Computed values

Task: estimate the r2SCAN+rVV10 result for tetragonal V2Nb2CN3 [P4mm] (using the Ti2Nb2CN3 cell parameters).
Answer: density of states within about 0.2 eV of the Fermi level 0.738 states/eV per atom